1. V18CuNi2P3 in P3: DFT-PBEsol unit cell volume (Z = 1) 292.4 Å³
2. trigonal InGa3P4 in P3m1, #156: rev-vdW-DF2 unit cell volume 174.8 Å³, number of atoms in the cell 8, volume per atom 21.85 Å³